With HSE06 + spin-orbit coupling, we obtain for In0.0625Al0.6875Ga0.25As0.75Sb0.25/In0.25Al0.375Ga0.375As on InP(001) a band offset CBM(In₀.₂₅Al₀.₃₇₅Ga₀.₃₇₅As) − CBM(In₀.₀₆₂₅Al₀.₆₈₇₅Ga₀.₂₅As₀.₇₅Sb₀.₂₅) of -0.414 eV, a band offset VBM(In₀.₀₆₂₅Al₀.₆₈₇₅Ga₀.₂₅As₀.₇₅Sb₀.₂₅) − VBM(In₀.₂₅Al₀.₃₇₅Ga₀.₃₇₅As) of 0.075 eV, a calculated bandgap of In₀.₀₆₂₅Al₀.₆₈₇₅Ga₀.₂₅As₀.₇₅Sb₀.₂₅ of 1.525 eV and a calculated bandgap of In₀.₂₅Al₀.₃₇₅Ga₀.₃₇₅As of 1.185 eV.
With GGA-PBEsol, we obtain for CsClF (space group I4/mmm) a stiffness matrix element C33 of 51.67 GPa, a stiffness matrix element C44 of 5.11 GPa, a ν (Hill average) of 0.321, a longitudinal sound velocity vl (polycrystalline) of 2.880 km/s, a vt (polycrystal) of 1.478 km/s and a ΘD (elastic) of 162.6 K.
With r²SCAN, we obtain for Y₄RuCu₃ (space group P4/mmm) a bulk modulus B of 83 GPa.
With r²SCAN with HSE06 band edges, we obtain for Se vacancy in Ag2Al2Se3S (space group C2) (site 2a at 0 0.71 0) a full width at half maximum of the emission band at room temperature for hole capture at charge -1 of 0.29 eV.
With SevenNet-l3i5 (machine-learned potential), we obtain for La2Ni2GaAs (space group P-6m2) a bulk modulus B of 84 GPa.
With r²SCAN, we obtain for PdS₂O₇ (space group P2₁/c) a ΔEf of -1.10 eV per atom.
With GGA-PBEsol, we obtain for XA-type Fe₂CoSi a mean atomic volume of 10.6 Å³/atom.
With r²SCAN, we obtain for Pt₄GaSb (space group P4/mmm) an absorption cross section per unit volume of a small sphere in water from 400 to 700 nm of 19 μm²/μm³ and an absorption cross section per unit volume of a small sphere in water from 700 to 1350 nm of 5.5 μm²/μm³.
With mTASK, we obtain for Ba₂TiSnO₆ (space group Pmm2) a calculated VBM–CBM gap of 3.46 eV.
Calculations on NbS (space group I4₁md) with MACE-MPA-0 (machine-learned potential) yield a stiffness matrix element C44 of 72.35 GPa, a ν (Hill average) of 0.359, a longitudinal sound velocity vl (polycrystalline) of 7.723 km/s, a vt (polycrystal) of 3.624 km/s and a ΘD (elastic) of 486.9 K.
With HSE, we obtain for a native fluorine interstitial complexed with a native fluorine interstitial in CaF₂ (space group Fm3̄m) (remark: another spin is within 0.1 eV) a magnetic moment (q = +1) of 3 μ_B.
Calculations on CuZn₂(PO₄)₂ (space group P1̄) with r²SCAN yield a mean phonon frequency ⟨ω⟩ for Cu atoms of 208 cm-1, a mean phonon frequency ⟨ω⟩ for Zn atoms of 175 cm-1, a mean phonon frequency ⟨ω⟩ for P atoms of 637 cm-1 and a mean phonon frequency ⟨ω⟩ for O atoms of 524 cm-1.
Calculations on ZrTi2Pd8 (space group C2/m) with r²SCAN yield an interband contribution to ε2 at 3 eV of 22 and an interband contribution to ε2 at 5 eV of 8.3.
Calculations on Th(BH₄)₃ (space group Fm3̄c) with r²SCAN yield a density of states at the Fermi level with spin-orbit coupling of 0.25 per eV per atom.
Calculations on a (110) film of ZrO₂ (about 7 Å thick, with Se for the outermost O) with HSE12s yield a calculated lowest direct band-gap energy E_dir of 0.522 eV.
Calculations on C₆H₄F₄Br₂N₂ (space group P1̄) with HSE06+BSE yield a lowest direct exciton binding energy of 3.027 eV and an E_opt (first bright exciton) of 3.937 eV.